Simulation summary

formula	symmetry	system	method	remark	result	experiment
Ba2ZnTe2F2	P-4m2	-	SevenNet-0 (machine-learned potential)	-	lowest optical phonon at the zone centre (negative if imaginary) 50.20 cm⁻¹	-
TiAuGa<sub>2</sub>	P4/mmm	-	r2SCAN meta-GGA	-	density 10.04 g/cm³; energy above competing phases -2 meV/atom; cohesive energy 3.87 eV/atom; states at Fermi level 0.46 per eV per atom	-
Be<sub>2</sub>In<sub>2</sub>Al<sub>2</sub>SeS<sub>7</sub>	P1	bands: hse06, direction: fastest, kelvin: 300, field: 100, length: 50	ensemble Monte Carlo (on r2SCAN's valleys corrected by HSE06)	-	maximum drift velocity of electrons 1.41 10⁷ cm/s; field at which electrons reach 90% of their maximum velocity 100 kV/cm; fall of the electrons' velocity between the field of its maximum and twice that field 17 %; drift velocity of electrons at 100 kV/cm 1.27 10⁷ cm/s; mean energy of electrons at 100 kV/cm 0.091 eV; mean velocity of electrons over their first 50 nm at 100 kV/cm 1.22 10⁷ cm/s	-
YbYCl6	C2	-	r2SCAN+rVV10	-	mean Bader charge (Yb) 2.06 e; mean Bader charge (Y) 2.18 e; mean Bader charge (Cl) -0.71 e	-
Sr<sub>4</sub>CdO<sub>5</sub>	I4/m	-	r2SCAN meta-GGA	-	calculated band gap 2.9 eV	-
tetragonal BiOF(001) on orthorhombic BaB<sub>2</sub>Se<sub>6</sub>(001)	-	-	r2SCAN+rVV10	-	work of separation 0.32 J/m²; shortest distance across 2.67 Å; interface dipole -0.71 eV	-
Cd<sub>3</sub>O<sub>2</sub>S	Cc	lithium dopant on a cadmium site (LiCd), site 4a at 0.06 0.4 0.04	r2SCAN with HSE06 band edges	-	unpaired electrons (charge 0) 1; unpaired electrons (charge -1) 0.00	-
CaAl<sub>2</sub>O<sub>4</sub> (monocalcium aluminate)	P2<sub>1</sub>/m	-	DFT (PBEsol)	-	energy of formation -3.1 eV/atom	CaAl2O4 (P21/c): formation enthalpy = -556.18 kcal/mol (298 K)
C<sub>16</sub>H<sub>12</sub>N<sub>2</sub>O	P-1	-	HSE06 hybrid DFT	-	calculated band gap 3.7 eV	-
K<sub>2</sub>CuBr<sub>3</sub>	Pnma	(011)-oriented surface	r2SCAN meta-GGA	-	surface energy 0.2 J/m2	-
MnPt<sub>3</sub>O<sub>8</sub>	R-3m	two-dimensional crystal, 1 layer	rVV10	not the ground state	cleavage energy 0.4 J/m2	-
CaMgO<sub>2</sub> (calcium magnesium oxide)	P4/nmm	-	DFT (PBEsol)	without LO-TO splitting	top optical phonon 682 cm-1	-